Calculated properties

According to r2SCAN, cubic MgFe3O4 [Pm-3m, #221] (spins parallel) has an electronic density of states near the Fermi level (within about 0.2 eV) of 0.666 states/eV per atom, a spin polarisation near the Fermi level of -99.99 % and a maximum spin magnetic moment on a single atom of 3.592 μB.

According to PBEsol, trigonal La2Ir [P-3m1, #164] has an electronic density of states near the Fermi level (within about 0.2 eV) of 0.831 states/eV per atom, a Fermi-surface average of vF of 4.061 10⁵ m/s, an orientationally averaged unscreened plasma frequency of 3.715 eV, an intraband plasma energy for polarisation parallel to the basal plane of 3.794 eV, a Drude plasma energy ħω_p along the c axis of 3.551 eV and a (ρλ)_avg over directions of 17.85 10⁻¹⁶ Ω m².